First-principles data

compound & symmetry & system & method & remark & result \\
\hline
GdScS2I2 & Pmm2 & - & r2SCAN+rVV10 & - & Bader volume averaged over Gd sites 16.9 Å3; Bader volume averaged over Sc sites 10.8 Å3; Bader volume averaged over S sites 31.0 Å3; Bader volume averaged over I sites 51.5 Å3 \\
LiEr2(SO4)2F3 & Pbcn & - & hybrid DFT (HSE06) & 4f levels left out & calculated bandgap 8.18 eV \\
K4HgSb2 & R-3m & - & r2SCAN + SOC & - & valence-band spin splitting 0.00 meV; valence-band spin-splitting constant 0.00 eV Å; spin splitting of the conduction band 0.00 meV; linear spin-splitting coefficient of the conduction band 0.00 eV Å \\
BiAlO3 & P4mm & at p = 10 GPa & PBEsol+D3(BJ) & - & calculated direct band gap 2.215 eV \\
C5H9N3O & P21/c & - & r2SCAN+rVV10 shifted to the HSE06 gap & - & refractive index at 589 nm in a direction 7° from the a axis 1.66; refractive index along the b axis at 589 nm 1.71; principal refractive index at 589 nm (axis nearly normal to the ab plane) 1.80 \\
Sc2AlB6 & Pbam & - & DFT (r2SCAN) & - & R at λ = 450 nm 42 %; R at λ = 550 nm 42 %; R at λ = 633 nm 43 %; R at λ = 650 nm 44 % \\
Ru2O5 & Cmmm & - & DFT (r2SCAN) & - & bulk modulus B_0 202 GPa \\
Ba3CaSn2 & Ibam & - & DFT (r2SCAN) & - & static relative permittivity 29.6 \\